Computed values

Q: What does PET-MAD-S 1.6 (machine-learned potential) give for Ag2In2SeTe3 (space group P1)?
A: The unit cell volume is 259.4 Å³ and the number of formula units Z is 1.

Task: estimate the SevenNet-l3i5 (machine-learned potential) result for K2 Ni1 O2 (space group I4/mmm, no. 139).
Answer: unit cell volume (Z = 2) 207.0 Å³

Q: What does rev-vdW-DF2 give for Ir1 Sn2 Sr1 (space group Cmcm, no. 63)?
A: The unit cell volume is 386.2 Å³, the number of formula units Z is 4 and the volume per atom is 24.14 Å³.

Task: estimate the r²SCAN result for B2 Fe2 N3 Y3 (space group I4/mmm, no. 139).
Answer: unit cell volume 243.6 Å³ and number of atoms in the cell 20

Q: What does AM05 give for Ni (space group Fm-3m)?
A: The unit cell volume (4 atoms) is 41.19 Å³.

Q: What does PBE give for SnSiGe (space group Cm)?
A: The unit cell volume (Z = 4) is 315.8 Å³ and the volume per atom is 26.32 Å³.

Task: estimate the r²SCAN result for C6 Hf5 Ta1 (space group C2/m, no. 12).
Answer: unit cell volume (Z = 2) 292.2 Å³ and volume per atom 12.17 Å³

Task: estimate the PBEsol result for C1 Ga1 Mo2 (space group R3m, no. 160).
Answer: unit cell volume (hexagonal axes, Z = 3) 155.4 Å³

Q: What does SevenNet-0 (machine-learned potential) give for Ag3 Al1 Ga2 Se6 (space group C2, no. 5)?
A: The unit cell volume (Z = 2) is 615.6 Å³.

Q: What does HSE06 give for CrP4 (space group C2/c)?
A: The unit cell volume (Z = 4) is 313.6 Å³ and the volume per atom is 15.68 Å³.

Task: estimate the r²SCAN result for Co1 Hf4 Si1 (space group P4/mcc, no. 124).
Answer: unit cell volume 218.8 Å³ and number of formula units Z 2

Q: What does r²SCAN give for Sr4MgTe5 (space group I4/mmm)?
A: The unit cell volume (20 atoms) is 714.1 Å³ and the volume per atom is 35.71 Å³.